Calculated properties

r2SCANh gives CuAgGeS₂Te [Cm] a calculated smallest direct gap of 1.139 eV.

r²SCAN gives scandium indium sulfide (ScIn₂S₄) [Imma] a rms displacement along one axis at 0 K (Sc) of 0.050 Å, a rms displacement along one axis at 0 K (In) of 0.043 Å and a rms displacement along one axis at 0 K (S) of 0.056 Å.

r²SCAN gives Ta6NbRu [I4/mmm] a field gradient Vzz (Nb) of -4.98 ×10²¹ V/m², a field gradient's asymmetry (Nb) of 0.00, a quadrupole coupling size (Nb) of 38.5 MHz, a highest NQR line (Nb) of 6.42 MHz, a field gradient Vzz (Ru) of 2.68 ×10²¹ V/m² and a field gradient's asymmetry (Ru) of 0.00.

r2SCAN+U predicts that strontium chromium fluoride (SrCr₂F₆) [C2/m] has a volume of 15.4 Å³ per atom.